When C$_{16}$H$_{12}$Cl$_{4}$N$_{2}$O$_{2}$ (C2/c) is calculated with r2SCAN+rVV10, the ΔE(VB1–VB2) is 0.00 eV. When C11H12AgBrN2 (P-1) is calculated with r2SCAN+rVV10, the ΔE(VB1–VB2) is 0.75 eV. When C$_{3}$H$_{10}$ClNO$_{3}$ (P2$_{1}$2$_{1}$2$_{1}$) is calculated with r2SCAN+rVV10, the ΔE(VB1–VB2) is 0.00 eV. When SrAg2ZrF8 (Pmmm) is calculated with r²SCAN, the ΔE(VB1–VB2) is 0.18 eV. When FrNaSO$_{4}$ (P2$_{1}$/m) is calculated with r²SCAN, the ΔE(VB1–VB2) is 0.00 eV. We ran r2SCAN+rVV10 on C$_{10}$H$_{8}$N$_{4}$O$_{3}$S (P2$_{1}$) and found that its ΔE(VB1–VB2) is 0.00 eV. We ran r²SCAN on KPO2F2 (Pnma) and found that its ΔE(VB1–VB2) is 0.00 eV. When ordered Cs$_{0.4}$Rb$_{0.6}$Br (C2/m) is calculated with r2SCAN+rVV10, the ΔE(VB1–VB2) is 0.00 eV. We ran r²SCAN on Ba$_{3}$SrPa$_{2}$N$_{6}$ (C2/m) and found that its ΔE(VB1–VB2) is 0.36 eV. We ran r2SCAN+rVV10 on NaHg$_{2}$InS$_{4}$ (I-42m) and found that its ΔE(VB1–VB2) is 0.07 eV. When BaOsO$_{5}$ (Imm2) is calculated with r²SCAN, the ΔE(VB1–VB2) is 1.01 eV. We ran r²SCAN on AuScS2 (P2/c) and found that its ΔE(VB1–VB2) is 0.03 eV. When C$_{16}$H$_{14}$N$_{4}$O$_{4}$ (P-1) is calculated with r2SCAN+rVV10, the ΔE(VB1–VB2) is 0.04 eV. We ran r²SCAN on strontium stannate (P2$_{1}$/c) and found that its ΔE(VB1–VB2) is 0.00 eV. When Ca2V2O7 (C2/m) is calculated with r²SCAN, the ΔE(VB1–VB2) is 0.01 eV. When Li$_{4}$GaSbO$_{6}$ (C2) is calculated with r²SCAN, the ΔE(VB1–VB2) is 0.01 eV. When HfZrO4 (P-1) is calculated with r²SCAN, the ΔE(VB1–VB2) is 0.14 eV. When Na2SeI6 (R-3) is calculated with r2SCAN+rVV10, the ΔE(VB1–VB2) is 0.00 eV. When RbHg$_{2}$BSe$_{4}$ (I222) is calculated with r2SCAN+rVV10, the ΔE(VB1–VB2) is 0.27 eV. When K$_{2}$ZnPt$_{2}$O$_{6}$ (C2/m) is calculated with r²SCAN, the ΔE(VB1–VB2) is 0.00 eV. We ran r2SCAN+rVV10 on C12H19NO7 (P21) and found that its ΔE(VB1–VB2) is 0.00 eV. When TlCd$_{2}$InCl$_{8}$ (C2/m) is calculated with r2SCAN+rVV10, the ΔE(VB1–VB2) is 0.48 eV. We ran r2SCAN+rVV10 on C$_{6}$H$_{9}$ClN$_{2}$O$_{6}$P$_{2}$ (P-1) and found that its ΔE(VB1–VB2) is 0.12 eV. We ran r2SCAN+rVV10 on CsYSnI$_{6}$ (P312) and found that its ΔE(VB1–VB2) is 0.78 eV.